Q: What does r²SCAN give for Y3PS2 in P-3m1?
A: The ΔHf is -2.21 eV atom⁻¹.

Q: What does r²SCAN give for Mo4V5Ti in P4/mmm?
A: The ΔHf is -0.08 eV atom⁻¹.

Q: What does r²SCAN give for AlRuMnTa in F-43m?
A: The ΔHf is -0.44 eV atom⁻¹.

Q: What does r²SCAN+rVV10 give for Al2VS4 in R-3m?
A: The ΔHf is -1.27 eV atom⁻¹.

Q: What does r²SCAN give for AgMg4 in R-3m?
A: The ΔHf is -0.01 eV atom⁻¹.

Task: estimate the r²SCAN result for Ta3ULi2N6 in C2/m.
Answer: ΔHf -1.36 eV atom⁻¹

Task: estimate the r²SCAN+U result for Ni4Mo4O19 in P1.
Answer: ΔHf -1.47 eV atom⁻¹

Task: estimate the r²SCAN result for ZnCu3Ni6 in Cm.
Answer: ΔHf 0.05 eV atom⁻¹

Q: What does r²SCAN give for AlSnMg6 in P4/mmm?
A: The ΔHf is -0.06 eV atom⁻¹.

Task: estimate the r²SCAN result for InMg3Sr2 in R-3m.
Answer: ΔHf -0.25 eV atom⁻¹

Q: What does r²SCAN give for AlSr2BaO4F in I4/mcm?
A: The ΔHf is -3.36 eV atom⁻¹.

Task: estimate the r²SCAN result for Ca3Au9In2 in Immm.
Answer: ΔHf -0.57 eV atom⁻¹

Q: What does r²SCAN give for Pt5Cu in Cmmm?
A: The ΔHf is -0.10 eV atom⁻¹.

Q: What does r²SCAN+U+rVV10 give for NiZnRbCl6 in C2?
A: The ΔHf is -1.22 eV atom⁻¹.

Q: What does r²SCAN give for La3TeS2 in P-3m1?
A: The ΔHf is -2.22 eV atom⁻¹.

Task: estimate the PET-OMat-S (machine-learned potential) result for ZrGeSi4N8 in I-4.
Answer: ΔHf -0.89 eV atom⁻¹

Q: What does MACE-MPA-0 (machine-learned potential) give for Ag6Si2O7 in C2/m?
A: The ΔHf is -1.26 eV atom⁻¹.

Q: What does r²SCAN give for MnPt3Cu in Cmcm?
A: The ΔHf is -0.41 eV atom⁻¹.

Task: estimate the GGA-PBEsol result for Be2C3 in Pnnm.
Answer: ΔHf 0.35 eV atom⁻¹

Q: What does r²SCAN give for Nb5Si2As in I4/mcm?
A: The ΔHf is -0.72 eV atom⁻¹.

Task: estimate the r²SCAN result for IrRh3Ca2Sb4 in P-4m2.
Answer: ΔHf -0.68 eV atom⁻¹

Q: What does DFT-LDA give for Al3NiPtCuZr3 in P-6 (remark: doubtful: it includes the strain energy of another functional's geometry)?
A: The ΔHf is -0.74 eV atom⁻¹.

Task: estimate the DFT-LDA result for CuMgKSe2 in P2/c (remark: doubtful: it includes the strain energy of another functional's geometry).
Answer: ΔHf -0.84 eV atom⁻¹

Q: What does GGA-PBEsol give for HfZrNi2Au2Si4 in P-4m2 (2 + 2 superlattice)?
A: The ΔHf is -0.56 eV atom⁻¹.

Q: What does r²SCAN+rVV10 give for Al3SbO6 in Cmc21?
A: The ΔHf is -2.88 eV atom⁻¹.

Q: What does r²SCAN give for Al2Ni4MnMg in I4/mmm?
A: The ΔHf is -0.42 eV atom⁻¹.

Task: estimate the r²SCAN result for NiCo3Hf4 in R-3m.
Answer: ΔHf -0.39 eV atom⁻¹

Task: estimate the PET-MAD-S 1.6 (machine-learned potential) result for Ga3BaGe in I4mm.
Answer: ΔHf -0.48 eV atom⁻¹

Task: estimate the r²SCANh result for BeCd4Te5 in I-4.
Answer: ΔHf -0.58 eV atom⁻¹

Task: estimate the r²SCAN result for AuSc3C in P-6.
Answer: ΔHf -0.68 eV atom⁻¹

Task: estimate the r²SCAN result for Nb2ScLaO8 in I-4.
Answer: ΔHf -3.33 eV atom⁻¹

Q: What does HSE give for VPdIr4 in C2/m?
A: The ΔHf is -0.16 eV atom⁻¹.